Task: estimate the r²SCAN result for cubic BaZn in No. 221.
Answer: unit cell volume (Z = 1) 67.93 Å³ and volume per atom 33.96 Å³

Task: estimate the PET-OMAD-S (machine-learned potential) result for HfZrSc2Ga4Sb4 in I4mm.
Answer: unit cell volume (24 atoms) 505.9 Å³

Q: What does PBEsol give for tetragonal InGa2TiP4 in No. 111?
A: The unit cell volume is 174.3 Å³, the number of formula units Z is 1 and the volume per atom is 21.79 Å³.

Task: estimate the MACE-MPA-0 (machine-learned potential) result for trigonal PtCu5Ti4 in No. 156.
Answer: unit cell volume (Z = 1) 144.3 Å³

Task: estimate the r²SCAN result for orthorhombic TbRe2SiC in No. 63.
Answer: unit cell volume (20 atoms) 310.2 Å³ and volume per atom 15.51 Å³

Q: What does PBE give for tetragonal LaPd2Sb2 in No. 129?
A: The unit cell volume is 233.8 Å³ and the number of atoms in the cell is 10.

Task: estimate the TM result for orthorhombic SrZrSb2O8 in No. 65.
Answer: unit cell volume 322.4 Å³ and number of atoms in the cell 24

Task: estimate the rev-vdW-DF2 result for monoclinic Bi2Sb3GaTe9 in No. 8.
Answer: unit cell volume 978.2 Å³ and number of formula units Z 2

Q: What does PBEsol give for tetragonal Sr6InAl in No. 139?
A: The unit cell volume is 661.3 Å³ and the number of atoms in the cell is 16.

Task: estimate the GFN1-xTB (tight binding) result for tetragonal LiAg3Cl4 in No. 121.
Answer: unit cell volume (16 atoms) 392.4 Å³

Q: What does r²SCAN give for tetragonal Sr2LaAl2O7 in No. 139?
A: The unit cell volume is 288.2 Å³ and the number of formula units Z is 2.

Task: estimate the r2SCAN+D4 result for rhombohedral Nb3Br8 in No. 166.
Answer: unit cell volume (hexagonal axes) 1734 Å³, number of atoms in the cell 66 and volume per atom 26.28 Å³

Task: estimate the MACE-MPA-0 (machine-learned potential) result for trigonal HgS in No. 156.
Answer: unit cell volume (28 atoms) 760.1 Å³ and volume per atom 27.15 Å³

Q: What does r2SCAN+U+rVV10 give for monoclinic TlMnInCl4 in No. 11?
A: The unit cell volume is 400.4 Å³, the number of atoms in the cell is 14 and the volume per atom is 28.60 Å³.

Q: What does PBEsol give for hexagonal CdS in No. 194?
A: The unit cell volume is 79.71 Å³ and the number of formula units Z is 2.

Task: estimate the r²SCAN result for LaNi3 in R-3m.
Answer: unit cell volume (hexagonal axes, 36 atoms) 540.7 Å³ and volume per atom 15.02 Å³

Task: estimate the r²SCAN result for GaNbWO6 in P-1.
Answer: unit cell volume (Z = 6) 583.2 Å³

Q: What does PET-OMAD-S (machine-learned potential) give for MgCdAsCl in P3m1?
A: The unit cell volume (Z = 1) is 110.3 Å³.

Task: estimate the PBE result for rhombohedral Li2CaMn3O8 in No. 166.
Answer: unit cell volume (hexagonal axes) 487.7 Å³ and number of atoms in the cell 42

Q: What does PBE+U give for tetragonal KPd2As2 in No. 123?
A: The unit cell volume (5 atoms) is 105.3 Å³.

Q: What does r²SCAN give for monoclinic PtRhF5 in No. 13?
A: The unit cell volume is 185.4 Å³ and the number of atoms in the cell is 14.

Task: estimate the HSE06 result for tetragonal MnSb2 in No. 140.
Answer: unit cell volume (Z = 4) 275.5 Å³

Q: What does PBEsol give for rhombohedral In2GeS in No. 166?
A: The unit cell volume (hexagonal axes, 12 atoms) is 265.1 Å³.

Q: What does r²SCAN give for tetragonal SrAl2Sn2 in No. 139?
A: The unit cell volume (Z = 2) is 264.5 Å³.